Computed values

compound & space group & method & remark & E_f [eV/atom] \\
\hline
Mg6 Ni1 Rh2 & P42/mnm & DFT-r2SCAN & - & -0.29 \\
Co1 Y2 Zn1 & Fm-3m & MACE-MPA-0 (machine-learned potential) & - & -0.23 \\
K2 O4 Os1 Rb1 & I-4m2 & DFT-r2SCAN & - & -1.51 \\
C2 Nb2 V1 & R-3m & DFT-HSE06 & doubtful: it includes the strain energy of another functional's geometry & -0.62 \\